Task: estimate the PBEsol+DMFT result for MnNiSeS (Pmm2, orthorhombic) (1 + 1 superlattice).
Answer: Sommerfeld parameter γ 12.016 mJ/(mol K²)

Task: estimate the r2SCAN meta-GGA result for La3Rh4Ga4 (C2/m, monoclinic).
Answer: energy above the convex hull 87 meV/atom, E_coh 4.89 eV atom⁻¹, density of states at the Fermi level 0.69 per eV per atom, Sommerfeld constant without mass enhancement 17.9 mJ/(mol K²) and ρ 7.98 g cm⁻³